DFT results

kamiokite (Fe₂Mo₃O₈) by rVV10 (remark: in its own antiferromagnetic order) → magnetic moment 0.00 μB per formula unit